Simulation summary

CsC2N2Br (space group R-3m) / PBEsol / unit-cell volume (hexagonal axes) 597.6 Å³ / number of atoms in the cell 18 / volume per atom 33.20 Å³
bcc Ba / PBEsol / unit-cell volume 116.3 Å³ / number of atoms in the cell 2
Ni5Te4 (space group Pmm2) / r²SCAN / unit-cell volume (Z = 1) 171.8 Å³
NbO₅P (space group #85) / r2SCAN+rVV10 / unit-cell volume 165.1 Å³ / number of formula units Z 2